Computed values

r2SCAN run on Ga3Mg3Zn2 (Cmcm) finished: volume of the conventional unit cell (32 atoms) = 579.8 Å³
r2SCAN+rVV10 run on C10H8IN3NiO (C2/m) finished: volume of the conventional unit cell = 1130 Å³, number of atoms in the cell = 96
PBEsol run on As2In7P4Sb (Cm) finished: volume of the unit cell = 766.8 Å³, number of atoms in the cell = 28
PBEsol run on BaClF2IPb (Pm) finished: volume of the unit cell (12 atoms) = 293.1 Å³
PBE0 run on Al3B2As5 (Imm2) finished: volume of the unit cell = 376.9 Å³, number of atoms in the cell = 20
PBEsol run on Au2Cu3InSn6 (P-3m1) finished: cell volume V = 253.9 Å³, number of formula units Z = 1
r2SCAN run on Ga3SnZn (P21/m) finished: unit cell volume = 199.5 Å³, number of formula units Z = 2
r2SCAN run on BeCd3Pb2Se6 (P3m1) finished: unit-cell volume (12 atoms) = 357.8 Å³